Calculated properties

formula & symmetry & theory & remark & result \\
\hline
2H-Ge & - & PET-MAD-S 1.6 (machine-learned potential) & - & unit cell volume (4 atoms) 92.12 Å³ \\
MgCuPdZn & F-43m & WC & - & unit cell volume (16 atoms) 224.9 Å³ \\
triclinic TlMg3Zn8Te12 & P1, No. 1 & HSEsol & - & unit cell volume (48 atoms) 1441 Å³; volume per atom 30.02 Å³ \\
Mg3W2O10 & Pbcn & r2SCAN+U & - & unit cell volume 669.0 Å³; number of formula units Z 4 \\
monoclinic Ca3EuTi4O12 & Pm, No. 6 & r²SCAN & - & unit cell volume (20 atoms) 226.2 Å³; volume per atom 11.31 Å³ \\
tetragonal ordered Hf0.5Zr0.5N & P4/mmm, No. 123 & r²SCAN & - & unit cell volume 47.28 Å³; number of atoms in the cell 4 \\
rhombohedral HfTa2NbC4 & R3m, No. 160 & PET-MAD-S 1.6 (machine-learned potential) & - & unit cell volume (hexagonal axes) 274.8 Å³; number of formula units Z 3 \\
rock-salt CdS & Fm-3m & r²SCAN & - & unit cell volume (Z = 4) 161.8 Å³ \\
Hf6CoTe2 & P-62m & r²SCAN & - & unit cell volume 182.6 Å³; number of formula units Z 1; volume per atom 20.29 Å³ \\
tetragonal Ti2W2Co5Ni & P4/mmm, No. 123 & GGA-PBE & - & unit cell volume (10 atoms) 128.8 Å³ \\
trigonal LiScHf2S6 & P-31m, No. 162 & r²SCAN & - & unit cell volume (Z = 1) 216.8 Å³ \\
Li2Y4Sc2N7 & R-3m & r²SCAN & - & unit cell volume (hexagonal axes) 571.5 Å³; number of atoms in the cell 45 \\
rhombohedral Mg2Zn3SSe4 & R3m, No. 160 & SevenNet-0 (machine-learned potential) & - & unit cell volume (hexagonal axes) 726.0 Å³; number of formula units Z 3 \\
hexagonal Zr2SnN & P63/mmc, No. 194 & r2SCAN+rVV10 & - & unit cell volume (Z = 2) 137.2 Å³ \\
half-Heusler FeTiTe & - & r2SCAN+rVV10 & - & unit cell volume 197.8 Å³; number of formula units Z 4 \\
cubic AlAg3 & Pm-3m, No. 221 & EAM (force field) & - & unit cell volume 67.45 Å³; number of atoms in the cell 4 \\
1T-TiSeS & P3m1, No. 156 & vdW-DF3-opt2 & - & unit cell volume 60.03 Å³; number of atoms in the cell 3; volume per atom 20.01 Å³ \\
monoclinic NaLi2ScBr6 & C2, No. 5 & r2SCAN+rVV10 & - & unit cell volume 523.2 Å³; number of formula units Z 2 \\
monoclinic Pt2ZnSi & P21/m, No. 11 & MACE-MPA-0 (machine-learned potential) & - & unit cell volume 127.3 Å³; number of atoms in the cell 8 \\
hexagonal Ge3Si & P63mc, No. 186 & GFN1-xTB (tight binding) & - & unit cell volume 189.7 Å³; number of formula units Z 2 \\
monoclinic ordered Ta0.25Nb0.75AsSe & C2, No. 5 & HSE & - & unit cell volume 446.3 Å³; number of atoms in the cell 24; volume per atom 18.60 Å³ \\
antifluorite Na2Se & - & GGA-PBEsol & - & unit cell volume 311.6 Å³; number of formula units Z 4 \\
tetragonal MnCo2Pt3Ni2 & P4mm, No. 99 & RPBE & doubtful & unit cell volume (Z = 1) 108.3 Å³ \\
cubic Ca2CdIn & Fm-3m, No. 225 & GGA-PBEsol & - & unit cell volume 432.8 Å³; number of formula units Z 4 \\
SnSiGe2 & R3m & r²SCAN & - & unit cell volume (hexagonal axes) 298.6 Å³; number of formula units Z 3 \\
NiCr2Se4 & Fd-3m & MACE-MPA-0 (machine-learned potential) & - & unit cell volume 1085 Å³; number of atoms in the cell 56 \\
tetragonal Li2PbGeS4 & I-42m, No. 121 & GGA-PBE & - & unit cell volume (Z = 2) 341.6 Å³; volume per atom 21.35 Å³ \\
trigonal CaPbMg4S6O24 & P-3, No. 147 & r²SCAN & - & unit cell volume 452.2 Å³; number of atoms in the cell 36 \\
RbLaS2 & R-3m & GGA-PBEsol & - & unit cell volume (hexagonal axes, 12 atoms) 357.2 Å³ \\
orthorhombic ordered Ta0.5Nb0.5Bi & Imm2, No. 44 & GGA-PBE & - & unit cell volume (8 atoms) 185.6 Å³; volume per atom 23.21 Å³ \\
tetragonal Au4Cu & I4/mmm, No. 139 & GGA-PBEsol & - & unit cell volume 158.9 Å³; number of formula units Z 2; volume per atom 15.89 Å³ \\
cubic GeS & Fm-3m, No. 225 & LDA & - & unit cell volume 147.8 Å³; number of formula units Z 4 \\